First-principles data

When trigonal MgCd2Zn3O6 (space group P3m1, trigonal) is calculated with DFT (r2SCAN), the unit-cell volume (Z = 1) is 157.9 Å³.

When Cu2ZnSnTe2Se2 (space group C2) is calculated with r2SCAN+rVV10, the cell volume V (Z = 2) is 406.1 Å³.

We ran DFT (r2SCAN) on cubic ZrFeCo4 (space group F-43m, cubic) and found that its conventional cell volume (24 atoms) is 305.9 Å³.

We ran r2SCAN+D4+SOC on hexagonal UB2 (uranium diboride) (space group P6/mmm, hexagonal) and found that its unit cell volume (3 atoms) is 32.75 Å³ and its volume per atom is 10.92 Å³.

When tetragonal TaNbWZn (space group I4/mmm, tetragonal) is calculated with r2SCAN+SOC, the volume of the unit cell is 262.8 Å³ and the number of atoms in the cell is 16.

When monoclinic SnPbGeSi3N8 (space group Pm, monoclinic) is calculated with DFT (PBE), the unit cell volume (14 atoms) is 180.7 Å³.

We ran LDA+SOC on elpasolite Rb2NaInF6 and found that its volume of the conventional unit cell (40 atoms) is 605.6 Å³.

When MgScS2 (space group R-3m) is calculated with DFT (r2SCAN), the volume of the unit cell (hexagonal axes, Z = 3) is 212.2 Å³.

When tetragonal MgPd2In (space group P4/mmm, tetragonal) is calculated with DFT (r2SCAN), the cell volume V is 66.56 Å³, the number of formula units Z is 1 and the volume per atom is 16.64 Å³.

When monoclinic SnHPO3 (stannous phosphite) (space group Cc, monoclinic) is calculated with r2SCAN+rVV10, the cell volume (24 atoms) is 335.0 Å³.

When triclinic LiMg5In4 (space group P-1, triclinic) is calculated with DFT (r2SCAN), the unit cell volume is 220.6 Å³, the number of atoms in the cell is 10 and the volume per atom is 22.06 Å³.

We ran DFT (r2SCAN) on hexagonal K2O (potassium monoxide) (space group P6_3/mmc, hexagonal) and found that its cell volume V (Z = 2) is 115.7 Å³.